Simulation summary

[HSEsol] trigonal Te: computed electronic band gap = 0.6 eV; vs experiment: band gap 0.34 eV (300 K)
[HSE06 hybrid DFT] NbAsO4 (Pnna): computed electronic band gap = 3.7 eV
[HSE06 hybrid DFT] Hf2RhZn (Fm-3m): computed electronic band gap = 0.0 eV
[HSE06 hybrid DFT] Ti4SnBiN2 (11-20) surface (P-6m2), thickness t = 4.8 Å: computed electronic band gap = 0.0 eV
[r2SCAN meta-GGA] RbAgF2 (10-10) surface (R-3m), thickness t = 3.5 Å: computed electronic band gap = 2.5 eV
[r2SCAN meta-GGA] MgZnSSe (P-4m2), +2% (001) biaxial strain: computed electronic band gap = 2.6 eV
[an optimally tuned hybrid with spin-orbit coupling] In2Ga4O9 (C2/m): computed electronic band gap = 4.6 eV
[HSE06 hybrid DFT] Be4ZnS5 (R3m): computed electronic band gap = 3.5 eV
[r2SCAN+D3(BJ)+SOC] 1T-VSe2 (P-3m1), -1.6% biaxial strain in the (0001) plane: computed electronic band gap = 0.0 eV
[SCAN] LaLuBi2 (P4/mmm): computed electronic band gap = 0.0 eV
[HSE06 hybrid DFT] Rb2Ca2Si3O9 (Pc): computed electronic band gap = 5.8 eV
[HSE06 hybrid DFT] WOBr3 (C2/m), [100] axis strained uniaxially by +2%: computed electronic band gap = 0.0 eV